Q: What does r2SCAN give for Zr5Cu2Ga (space group #139)?
A: The conventional cell volume (16 atoms) is 301.1 Å³ and the volume per atom is 18.82 Å³.